| Crystal | Space group | Case | Functional | Result |
|---|---|---|---|---|
| monoclinic Li2MnSnS4 | Pc, No. 7 | at 300 K | DFT (r2SCAN) | third-order force as a percentage of the second-order force for classical thermal displacements 22; percentage of the inverse lifetime of heat-carrying phonons due to four-phonon collisions 12; coherence contribution to lattice thermal conductivity in percent 2 |
| tetragonal Ra2ScO3F | I4mm, No. 107 | at 600 K | DFT (r2SCAN) | third-order force as a percentage of the second-order force for classical thermal displacements 21; percentage of the inverse lifetime of heat-carrying phonons due to four-phonon collisions 16; coherence contribution to lattice thermal conductivity in percent 15 |
| rhombohedral LiMn3(HSeO3)6(SeO3)2 | R-3, No. 148 | at 300 K | r2SCAN+U | third-order force as a percentage of the second-order force for classical thermal displacements 17 |
| orthorhombic Ca2AlCrO5 | Ima2, No. 46 | at 300 K | r2SCAN+U | third-order force as a percentage of the second-order force for classical thermal displacements 14; percentage of the inverse lifetime of heat-carrying phonons due to four-phonon collisions 12; coherence contribution to lattice thermal conductivity in percent 13 |